First-principles data

Ni1 O5 Sc2 (P21/m, monoclinic) was studied in r²SCAN+U, where its ρ equals 4.30 g cm⁻³ and its formation energy with respect to competing phases equals 270 meV atom⁻¹.
Within r²SCAN+U, CuNiPtO4 (Imma) is found to have a ρ of 8.31 g cm⁻³ and a D(E_F) of 0.414 per eV per atom.
Within r²SCAN+rVV10, amorphous Nb0.56Ta0.34Si0.1O2.45 (remark: a learned potential made the glass) is found to have a mass density of 5.139 g cm⁻³, a Young's modulus E of 76.3 GPa, a ⟨CN_cation⟩ of 5.39, an average bond length of 1.927 Å and a formation energy E_f of -2.90 eV per atom.
Within DFT (r2SCAN), In1 Pd2 Sr1 (P63/mmc, hexagonal) is found to have a ρ of 7.27 g cm⁻³, a formation energy with respect to competing phases of 13 meV atom⁻¹, a cohesive energy of the solid of 3.79 eV per atom and a D(E_F) of 0.44 per eV per atom.
Within DFT (r2SCAN), LiAlGe (F-43m) is found to have a ρ of 3.33 g cm⁻³ and a formation energy with respect to competing phases of -158 meV atom⁻¹.
Within DFT (r2SCAN), As3 Ba2 Ge1 Pt4 (P-4m2, tetragonal) is found to have a ρ of 10.7 g cm⁻³.
Within DFT (r2SCAN), Ce6 O15 U1 (P3m1, trigonal) is found to have a ρ of 7.36 g cm⁻³, a formation energy with respect to competing phases of 35 meV atom⁻¹ and a cohesive energy of the solid of 6.86 eV per atom.
RhPt2Cu (Pmmm) was studied in DFT-PBEsol, where its ρ equals 16.71 g cm⁻³, its average nearest-neighbor distance equals 2.673 Å, its a equals 2.712 Å, its b equals 3.796 Å, its lattice parameter c equals 5.371 Å and its average nearest-neighbor distance at the 12-coordinate Rh site equals 2.698 Å.
amorphous W62Ni14Nb13Mo11 was studied in DFT (r2SCAN) (remark: a learned potential made the glass), where its mass density equals 15.222 g cm⁻³, its mean coordination number equals 12.731, its average bond length equals 2.850 Å and its formation energy E_f equals 0.298 eV per atom.
Within r²SCAN+rVV10, F56 I7 Ta1 Xe8 (I4, tetragonal) is found to have a ρ of 4.40 g cm⁻³, a formation energy with respect to competing phases of 14 meV atom⁻¹ and a cohesive energy of the solid of 2.47 eV per atom.
amorphous Si0.6La0.24Al0.16O1.8 was studied in r²SCAN+rVV10 (remark: a learned potential made the glass), where its mass density equals 3.49 g cm⁻³.
Nb6 Se8 Tl1 (P-3, trigonal) was studied in DFT (r2SCAN), where its ρ equals 7.41 g cm⁻³, its formation energy with respect to competing phases equals 1 meV atom⁻¹, its cohesive energy of the solid equals 5.04 eV per atom and its D(E_F) equals 0.23 per eV per atom.
Al2 P4 Sn1 Zn1 (I-4, tetragonal) was studied in SCAN, where its ρ equals 3.52 g cm⁻³.
Within DFT (r2SCAN), Ga1 Lu2 Ni1 (P4/mmm, tetragonal) is found to have a ρ of 10.24 g cm⁻³, an average nearest-neighbor distance of 2.892 Å, an a of 3.331 Å and an average nearest-neighbor distance at the 14-coordinate Lu site of 3.128 Å.
O6 P4 (P21/m, monoclinic) was studied in r²SCAN+rVV10, where its ρ equals 2.46 g cm⁻³, its formation energy with respect to competing phases equals 183 meV atom⁻¹ and its cohesive energy of the solid equals 4.75 eV per atom. When it is measured, the density is 2.135 g/cm³ (monoclinic) and the cohesive energy is 4393.7 kJ/mol (enthalpy of atomisation at 298.15 K).
MnScO3 (P21/c) was studied in DFT (r2SCAN), where its ρ equals 4.70 g cm⁻³, its formation energy with respect to competing phases equals 58 meV atom⁻¹ and its cohesive energy of the solid equals 6.09 eV per atom. Measurements on MnScO3 (P63cm) find a density of 4350 kg/m³, or 4.35 g/cm³.
Within r²SCAN+rVV10, amorphous Se0.58Si0.23As0.11Te0.08 (remark: a learned potential made the glass) is found to have a mass density of 3.674 g cm⁻³, a Young's modulus E of 11.429 GPa, a mean coordination number of 2.573, an average bond length of 2.353 Å and a formation energy E_f of -0.278 eV per atom.
Bi2 S5 Sn1 (Pmn21, orthorhombic) was studied in r²SCAN+rVV10, where its ρ equals 5.63 g cm⁻³, its formation energy with respect to competing phases equals 46 meV atom⁻¹ and its cohesive energy of the solid equals 3.43 eV per atom.
As1 Lu1 N1 Sc1 (P2/m, monoclinic) (1:1 superlattice) was studied in DFT (r2SCAN), where its ρ equals 7.711 g cm⁻³, its average nearest-neighbor distance equals 2.470 Å, its a equals 6.150 Å, its b equals 3.545 Å, its lattice parameter c equals 6.435 Å and its ∠(a, c) of the conventional cell equals 108.5 °.
Within r²SCAN+rVV10, amorphous Se0.68S0.27P0.05 (remark: a learned potential made the glass) is found to have a mass density of 3.50 g cm⁻³.
Ag6VF12 (R-3) was studied in DFT (r2SCAN), where its ρ equals 5.41 g cm⁻³, its formation energy with respect to competing phases equals 17 meV atom⁻¹, its cohesive energy of the solid equals 3.45 eV per atom and its D(E_F) equals 0.33 per eV per atom.
Within r²SCAN+U, Mg3 Ni1 O4 (I4/mmm, tetragonal) is found to have a ρ of 4.39 g cm⁻³ and a formation energy with respect to competing phases of -4 meV atom⁻¹.
Within DFT (r2SCAN), Ge4 K1 Ni9 (I4/mcm, tetragonal) is found to have a ρ of 7.76 g cm⁻³, a formation energy with respect to competing phases of 80 meV atom⁻¹, a cohesive energy of the solid of 4.33 eV per atom and a D(E_F) of 0.71 per eV per atom.
Within r²SCAN+rVV10, amorphous Sn0.39Zn0.39Ga0.22O1.5 (remark: a learned potential made the glass) is found to have a mass density of 6.06 g cm⁻³.
Zr7WNi8As8 (Pm) was studied in DFT (r2SCAN), where its ρ equals 8.70 g cm⁻³, its cohesive energy of the solid equals 5.33 eV per atom and its D(E_F) equals 0.45 per eV per atom.
Ni2 Pd4 Te1 (P4/mmm, tetragonal) was studied in DFT (r2SCAN), where its ρ equals 9.99 g cm⁻³, its cohesive energy of the solid equals 4.06 eV per atom and its D(E_F) equals 0.48 per eV per atom.
B1 N6 P3 (C2, monoclinic) was studied in DFT (r2SCAN), where its ρ equals 3.23 g cm⁻³, its formation energy with respect to competing phases equals 337 meV atom⁻¹ and its cohesive energy of the solid equals 4.78 eV per atom.
Al1 N5 Si3 (P21, monoclinic) was studied in DFT (r2SCAN), where its ρ equals 3.15 g cm⁻³, its formation energy with respect to competing phases equals 86 meV atom⁻¹ and its cohesive energy of the solid equals 5.89 eV per atom.
Within r²SCAN+rVV10, As1 La3 S6 (Cmc21, orthorhombic) is found to have a ρ of 4.20 g cm⁻³, a formation energy with respect to competing phases of 69 meV atom⁻¹ and a cohesive energy of the solid of 5.31 eV per atom.
1T-NbTe2 (P-3m1) (no spin) was studied in r²SCAN+rVV10, where its ρ equals 7.07 g cm⁻³, its cohesive energy of the solid equals 4.40 eV per atom and its D(E_F) equals 0.657 per eV per atom. In experiments on NbTe2 (hexagonal), the density is 7.6 g/cm³ (298 K).
Within DFT-PBEsol, Al2 Mn1 Ni3 (P4/mmm, tetragonal) is found to have a ρ of 6.708 g cm⁻³, an average nearest-neighbor distance of 2.476 Å, an a of 2.867 Å, a lattice parameter c of 8.584 Å and an average first-shell bond length around the Ni site of 2.609 Å.
B4N2PAs (Cm) was studied in DFT (r2SCAN), where its ρ equals 3.582 g cm⁻³, its average nearest-neighbor distance equals 1.612 Å, its a equals 11.98 Å, its b equals 2.666 Å, its lattice parameter c equals 5.247 Å and its ∠(a, c) of the conventional cell equals 101.6 °.